Computed values

SrSi6 (Cmcm); r2SCAN; electron-phonon coupling parameter λ_ep 0.47; relative contribution of the three lowest phonon branches to λ 25 %; superconducting transition temperature 0.99 K; T_c^aniso 1.2 K; critical temperature T_c estimated with McMillan's equation 1.2 K; superconducting transition temperature from the Allen–Dynes formula 1.3 K
YMgRh (Pnma); r2SCAN; electron-phonon coupling parameter λ_ep 0.31; relative contribution of the three lowest phonon branches to λ 22 %; superconducting transition temperature 0.00 K; T_c^aniso 0.00 K; phonon-enhanced Sommerfeld coefficient 4.6 mJ/(K² mol of formula units); spin-summed Fermi-level DOS 0.50 per eV per atom
RhSn (P213); r2SCAN; electron-phonon coupling parameter λ_ep 0.15; relative contribution of the three lowest phonon branches to λ 18 %; superconducting transition temperature 0.00 K; T_c^aniso 0.00 K; phonon-enhanced Sommerfeld coefficient 1.3 mJ/(K² mol of formula units); spin-summed Fermi-level DOS 0.23 per eV per atom
BaSrGa2Ge2 (P63/mmc); r2SCAN; electron-phonon coupling parameter λ_ep 1.11; relative contribution of the three lowest phonon branches to λ 56 %; superconducting transition temperature 6.5 K; T_c^aniso 6.6 K; critical temperature T_c estimated with McMillan's equation 6.5 K; superconducting transition temperature from the Allen–Dynes formula 7.0 K
YTe2 (P4/nmm); PBEsol + SOC; electron-phonon coupling parameter λ_ep 0.45; relative contribution of the three lowest phonon branches to λ 43 %; superconducting transition temperature 0.37 K; T_c^aniso 0.85 K; critical temperature T_c estimated with McMillan's equation 0.42 K; superconducting transition temperature from the Allen–Dynes formula 0.43 K
BaMnCuAs2 (I-4m2); PBEsol; spin-resolved e-ph coupling parameter λ (minority spin) 0.11; transport EPC parameter in the minority spin channel 0.11
tetragonal HfH2; PBEsol + SOC; electron-phonon coupling parameter λ_ep 0.19; relative contribution of the three lowest phonon branches to λ 82 %; superconducting transition temperature 0.00 K; T_c^aniso 0.00 K; phonon-enhanced Sommerfeld coefficient 1.2 mJ/(K² mol of formula units); spin-summed Fermi-level DOS 0.14 per eV per atom
CaF2-type PtAl2; r2SCAN; electron-phonon coupling parameter λ_ep 0.43; relative contribution of the three lowest phonon branches to λ 57 %; superconducting transition temperature 0.43 K; T_c^aniso 0.44 K; critical temperature T_c estimated with McMillan's equation 0.56 K; superconducting transition temperature from the Allen–Dynes formula 0.57 K [expt.: superconducting temperature = 0.5 K (CaF2 type)]